Calculated properties

SrTiH5 (space group Pnma)
functional: r²SCAN shifted to the HSE06 gap
calculated blueshift of the absorption onset from the bandgap: 0.03 eV
absorption threshold for vertical transitions at α = 10 μm⁻¹: 1.94 eV
ideal solar cell efficiency for a 0.5 μm thick absorber with direct absorption only: 25.0 %